DFT results

Formula; Symmetry; Method; Remark; Result
Co(0001)/HfO2(111) (baddeleyite type) interface; -; r²SCAN+rVV10; -; spacing 1.72 Å
barium digermanate; No. 12; PBEsol; -; mean electron mass 0.34 electron masses
rhombohedral YOF(0001)/cubic Ir(100) interface; -; r²SCAN+rVV10; this method missed its lab check; "static permittivity of the film's bulk crystal along the normal 11.3; electronic permittivity of the film's bulk crystal along the normal 3.11"
Si2Te; No. 2; r²SCAN+U+rVV10; -; "exfoliation energy 23.9 meV/Å²; exfoliation energy without the dispersion term 8.39 meV/Å²"
Pd3CuAu4; No. 12; r2SCAN; -; "states at the Fermi level per eV per atom of its element (Pd 4d) 0.31; states at the Fermi level per eV per atom of its element (Cu 3d) 0.081; states at the Fermi level per eV per atom of its element (Au 5d) 0.11"
hexagonal Co(10-10)/monoclinic BiS2(10-1) interface; -; r²SCAN+rVV10; this method failed a lab check: work of separation; work of separation 2.34 J/m²
La6PtAs2Se3; No. 12; r²SCAN+rVV10; -; net moment 0.06 μB per atom
Rb2CoH5; No. 123; r²SCAN shifted to the HSE06 gap; -; "refractive index at 589 nm (across c) 1.71; refractive index at 589 nm (along c) 1.77"
Ni2RhInB; No. 123; r2SCAN; -; "shear modulus 54.5 GPa; Young's modulus 150 GPa; Poisson ratio 0.37; density 9.24 g/cm³; hydrostatic bulk modulus 193 GPa; universal anisotropy index 3.0"
Mg3ZnV8O16; C2; HSE06; -; sizes of the largest moments within atomic spheres (V) 1.52 μB
C10H8N2O4Zn; No. 2; r²SCAN+rVV10; -; "gap slope with pressure 16.8 meV/GPa; computed gap slope with log volume -0.26 eV; computed least direct gap slope with log volume -0.26 eV; hydrostatic bulk modulus 15.2 GPa"
Y3NiAl5; P-62m; r2SCAN; -; "elastic constant (C11) 158 GPa; elastic constant (C12) 45.3 GPa; elastic constant (C13) 56.8 GPa; elastic constant (C33) 147 GPa; elastic constant (C44) 91.2 GPa"
CdGaON; No. 29; r²SCAN+rVV10; -; mass that the first step takes up as Mg 2.9 %
Rb4AuBr2Cl; No. 10; r2SCAN; -; "lowest optical phonon at the zone centre (negative if imaginary) 28.68 cm⁻¹; mean electronic relative permittivity 2.638; long-wavelength refractive index (mean over directions) 1.624"
Sr2AgSn5; No. 107; r2SCAN; -; resistivity times mean free path along worst axis 50.0 ×10⁻¹⁶ Ω m²
Hf2Pt9Al; No. 123; r2SCAN; -; "unscreened plasma energy of free electrons 2.85 eV; least unscreened plasma energy over polarisations 2.51 eV; sunlight absorbed by an opaque piece 45 %; daylight through a 10 nm film 13 %; width of hyperbolic range 0.00 eV; mean interband ε2 from 800 to 2500 nm 22"